Computed values

CaBa$_4$F$_{10}$ (I4/m, tetragonal); PET-MAD-S 1.6 (machine-learned potential); cell volume 552.2 Å³; number of formula units Z 2; volume per atom 18.41 Å³
BiHfSc (I4/mmm, tetragonal); optPBE-vdW; volume of the conventional unit cell (Z = 4) 291.0 Å³; volume per atom 24.25 Å³